Simulation summary

Within hybrid DFT (HSE06), LuMnNiGe2 [I-4m2] is found to have a net spin moment of 0.88 μB per atom.
tetragonal MgSc2CSb [P4/mmm, no. 123] was studied in DFT (r2SCAN) (remark: metallic, and in good metals electrons carry most of the heat), where its carrier thermal conductivity at room temperature according to the Wiedemann–Franz law equals 20 W/m·K, its ratio of bulk modulus to shear modulus equals 1.29, its longitudinal wave velocity equals 6.61 km/s, its speed of sound (transverse waves) equals 4.08 km/s, its mean sound speed equals 4.50 km/s, its Debye temperature TD equals 512 K and its minimum lattice thermal conductivity equals 1.2 W/m·K.
Within DFT (r2SCAN), TiSe2 [Pbcn] (-0.8% biaxial strain in the (001) plane) is found to have a first-shell Ti bond distance (max.) of 2.689 Å and an out-of-plane strain ε⊥ for the (001) orientation of 0.409 %.
Within r2SCAN+rVV10, rhombohedral Ac3LaRb4S8 [R-3m, no. 166] is found to have a ⟨q_Bader⟩(Rb) of 0.80 e, a ⟨q_Bader⟩(La) of 1.94 e, a ⟨q_Bader⟩(Ac) of 2.06 e and a ⟨q_Bader⟩(S) of -1.42 e.